{"formula": "Ca2TiO4", "sg": "I4/mmm", "case": "hole transport", "xc": "HSE06 + SOC", "Seebeck coefficient (1e+18 cm⁻³ doping, 600 K) [μV K⁻¹]": 715, "Seebeck coefficient (1e+19 cm⁻³ doping, 600 K) [μV K⁻¹]": 517, "Seebeck coefficient (1e+20 cm⁻³ doping, 600 K) [μV K⁻¹]": 321, "Seebeck coefficient (1e+21 cm⁻³ doping, 600 K) [μV K⁻¹]": 141}
{"formula": "SrAlGeF", "sg": "P4/nmm", "case": "electrons", "xc": "HSE06 + SOC", "Seebeck coefficient (1e+18 cm⁻³ doping, 600 K) [μV K⁻¹]": 50, "Seebeck coefficient (1e+19 cm⁻³ doping, 600 K) [μV K⁻¹]": 46}
{"formula": "chalcopyrite AgAlSe2", "case": "electrons in the conduction band", "xc": "HSE06 + SOC", "Seebeck coefficient (1e+18 cm⁻³ doping, 600 K) [μV K⁻¹]": -357, "Seebeck coefficient (1e+19 cm⁻³ doping, 600 K) [μV K⁻¹]": -172, "Seebeck coefficient (1e+20 cm⁻³ doping, 600 K) [μV K⁻¹]": -53}
{"formula": "BaSeO4", "sg": "Pnma", "case": "holes", "xc": "r2SCAN + SOC", "remark": "The holes are so heavy that they may hop rather than move in bands, which the calculation assumes", "Seebeck coefficient (1e+18 cm⁻³ doping, 600 K) [μV K⁻¹]": 825, "Seebeck coefficient (1e+19 cm⁻³ doping, 600 K) [μV K⁻¹]": 626, "Seebeck coefficient (1e+20 cm⁻³ doping, 600 K) [μV K⁻¹]": 428, "Seebeck coefficient (1e+21 cm⁻³ doping, 600 K) [μV K⁻¹]": 234}
{"formula": "PrPt3B", "sg": "P4mm", "case": "electrons in the conduction band", "xc": "HSE06", "Seebeck coefficient (1e+18 cm⁻³ doping, 600 K) [μV K⁻¹]": 1, "Seebeck coefficient (1e+19 cm⁻³ doping, 600 K) [μV K⁻¹]": 1, "Seebeck coefficient (1e+20 cm⁻³ doping, 600 K) [μV K⁻¹]": 0, "Seebeck coefficient (1e+21 cm⁻³ doping, 600 K) [μV K⁻¹]": -3}
{"formula": "α-ZnCl2", "case": "hole transport", "xc": "HSE06 + SOC", "Seebeck coefficient (1e+18 cm⁻³ doping, 600 K) [μV K⁻¹]": 770, "Seebeck coefficient (1e+19 cm⁻³ doping, 600 K) [μV K⁻¹]": 572, "Seebeck coefficient (1e+20 cm⁻³ doping, 600 K) [μV K⁻¹]": 376, "Seebeck coefficient (1e+21 cm⁻³ doping, 600 K) [μV K⁻¹]": 193}
{"formula": "wurtzite-derived Zn2PN3", "case": "hole transport", "xc": "r2SCAN + SOC", "Seebeck coefficient (1e+18 cm⁻³ doping, 600 K) [μV K⁻¹]": 701, "Seebeck coefficient (1e+19 cm⁻³ doping, 600 K) [μV K⁻¹]": 504, "Seebeck coefficient (1e+20 cm⁻³ doping, 600 K) [μV K⁻¹]": 313, "Seebeck coefficient (1e+21 cm⁻³ doping, 600 K) [μV K⁻¹]": 160}
{"formula": "Ta3AlC2 MAX phase", "case": "hole transport", "xc": "r2SCAN + SOC", "remark": "The undoped crystal's own electrons and holes change the coefficient by 10 μV/K or more up to 10²⁰ per cm³ at 300 K, up to 10²¹ at 600 K and up to 10²¹ at 900 K, and the second set's often at heavier doping and lower temperature too. Those values, of which some even have their sign reversed, hang on the overlap, and on giving electrons and holes the same relaxation time. r2SCAN can close a real gap. HSE06 gives these bands no gap", "Seebeck coefficient (1e+18 cm⁻³ doping, 600 K) [μV K⁻¹]": -14, "Seebeck coefficient (1e+19 cm⁻³ doping, 600 K) [μV K⁻¹]": -13, "Seebeck coefficient (1e+21 cm⁻³ doping, 600 K) [μV K⁻¹]": 69}
{"formula": "orthorhombic Sb2O3", "sg": "Pccn", "case": "electrons in the conduction band", "xc": "r2SCAN + SOC", "Seebeck coefficient (1e+18 cm⁻³ doping, 600 K) [μV K⁻¹]": -574, "Seebeck coefficient (1e+19 cm⁻³ doping, 600 K) [μV K⁻¹]": -377, "Seebeck coefficient (1e+20 cm⁻³ doping, 600 K) [μV K⁻¹]": -190, "Seebeck coefficient (1e+21 cm⁻³ doping, 600 K) [μV K⁻¹]": -66}
{"formula": "Tl2TiO3", "sg": "Pnma", "case": "electrons in the conduction band", "xc": "r2SCAN + SOC", "Seebeck coefficient (1e+18 cm⁻³ doping, 600 K) [μV K⁻¹]": -498, "Seebeck coefficient (1e+19 cm⁻³ doping, 600 K) [μV K⁻¹]": -304, "Seebeck coefficient (1e+20 cm⁻³ doping, 600 K) [μV K⁻¹]": -146, "Seebeck coefficient (1e+21 cm⁻³ doping, 600 K) [μV K⁻¹]": -66}
{"formula": "Ge2SeS3", "sg": "Cm", "case": "hole transport", "xc": "r2SCAN + SOC", "Seebeck coefficient (1e+18 cm⁻³ doping, 600 K) [μV K⁻¹]": 743, "Seebeck coefficient (1e+19 cm⁻³ doping, 600 K) [μV K⁻¹]": 545, "Seebeck coefficient (1e+20 cm⁻³ doping, 600 K) [μV K⁻¹]": 347, "Seebeck coefficient (1e+21 cm⁻³ doping, 600 K) [μV K⁻¹]": 157}
{"formula": "cubic Na3Sb", "sg": "Fm-3m", "case": "hole transport", "xc": "r2SCAN + SOC", "remark": "The undoped crystal's own electrons and holes change the coefficient by 10 μV/K or more up to 10¹⁸ per cm³ at 900 K, and the second set's often at heavier doping and lower temperature too. Those values hang on the gap, and on giving electrons and holes the same relaxation time. r2SCAN usually makes a gap too narrow. HSE06 gives these bands a gap of 0.96 eV", "Seebeck coefficient (1e+18 cm⁻³ doping, 600 K) [μV K⁻¹]": 666, "Seebeck coefficient (1e+19 cm⁻³ doping, 600 K) [μV K⁻¹]": 468, "Seebeck coefficient (1e+20 cm⁻³ doping, 600 K) [μV K⁻¹]": 276, "Seebeck coefficient (1e+21 cm⁻³ doping, 600 K) [μV K⁻¹]": 122}
{"formula": "BaAuAs", "sg": "P6_3/mmc", "case": "electrons in the conduction band", "xc": "r2SCAN + SOC", "remark": "The undoped crystal's own electrons and holes change the coefficient by 10 μV/K or more up to 10²⁰ per cm³ at 300 K, up to 10²⁰ at 600 K and up to 10²⁰ at 900 K, and the second set's often at heavier doping and lower temperature too. Those values, of which some even have their sign reversed, hang on the overlap, and on giving electrons and holes the same relaxation time. r2SCAN can close a real gap", "Seebeck coefficient (1e+18 cm⁻³ doping, 600 K) [μV K⁻¹]": -9, "Seebeck coefficient (1e+19 cm⁻³ doping, 600 K) [μV K⁻¹]": -13, "Seebeck coefficient (1e+20 cm⁻³ doping, 600 K) [μV K⁻¹]": -52, "Seebeck coefficient (1e+21 cm⁻³ doping, 600 K) [μV K⁻¹]": -47}
{"formula": "KIn3Cr2O8(OH)6", "sg": "R-3m", "case": "hole transport", "xc": "HSE06 + SOC", "Seebeck coefficient (1e+18 cm⁻³ doping, 600 K) [μV K⁻¹]": 642, "Seebeck coefficient (1e+19 cm⁻³ doping, 600 K) [μV K⁻¹]": 444, "Seebeck coefficient (1e+20 cm⁻³ doping, 600 K) [μV K⁻¹]": 247, "Seebeck coefficient (1e+21 cm⁻³ doping, 600 K) [μV K⁻¹]": 72}
{"formula": "BaY2F8", "sg": "C2/m", "case": "electrons in the conduction band", "xc": "r2SCAN + SOC", "Seebeck coefficient (1e+18 cm⁻³ doping, 600 K) [μV K⁻¹]": -666, "Seebeck coefficient (1e+19 cm⁻³ doping, 600 K) [μV K⁻¹]": -468, "Seebeck coefficient (1e+20 cm⁻³ doping, 600 K) [μV K⁻¹]": -280, "Seebeck coefficient (1e+21 cm⁻³ doping, 600 K) [μV K⁻¹]": -132}
{"formula": "MgZn7Se8", "sg": "F-43m", "case": "hole transport", "xc": "r2SCAN + SOC", "Seebeck coefficient (1e+18 cm⁻³ doping, 600 K) [μV K⁻¹]": 615, "Seebeck coefficient (1e+19 cm⁻³ doping, 600 K) [μV K⁻¹]": 418, "Seebeck coefficient (1e+20 cm⁻³ doping, 600 K) [μV K⁻¹]": 230, "Seebeck coefficient (1e+21 cm⁻³ doping, 600 K) [μV K⁻¹]": 91}